TlGaMo₂O₈ in P-3m1, #164
functional: DFT (r2SCAN)
nearest-neighbour Mo–O distance: 1.72 Å
nearest-neighbour Ga–O distance: 1.95 Å
nearest-neighbour Tl–O distance: 2.97 Å

Ba₂Cu₂Zn₁₅ in R-3m, #166
functional: DFT (r2SCAN)
smallest zinc–zinc separation d_min: 2.53 Å
smallest copper–copper separation d_min: 2.60 Å
nearest-neighbour Ba–Cu distance: 3.31 Å

C₈H₁₀N₄O₄S in P-1, #2
functional: r2SCAN+rVV10
smallest carbon–carbon separation d_min: 1.38 Å
nearest-neighbour C–S distance: 1.71 Å

Sn5O6 in P21/c
functional: r2SCAN+rVV10
nearest-neighbour Sn–O distance: 2.06 Å

ScHf₅Zr₆ in Cmmm, #65
functional: DFT (r2SCAN)
smallest hafnium–hafnium separation d_min: 3.13 Å
nearest-neighbour Hf–Zr distance: 3.17 Å
nearest-neighbour Sc–Zr distance: 3.21 Å

C36H12F4N4 in P-1
functional: r2SCAN+rVV10
nearest-neighbour C–H distance: 1.08 Å
nearest-neighbour C–N distance: 1.16 Å
nearest-neighbour C–F distance: 1.33 Å
smallest carbon–carbon separation d_min: 1.36 Å

CrW₃S₈ in P-6m2, #187
functional: r2SCAN+rVV10
nearest-neighbour Cr–S distance: 2.33 Å
nearest-neighbour W–S distance: 2.40 Å

NaLi₂NpBr₆ in R3, #146
functional: r2SCAN+rVV10
nearest-neighbour Li–Br distance: 2.67 Å
nearest-neighbour Na–Br distance: 2.88 Å
nearest-neighbour Np–Br distance: 2.88 Å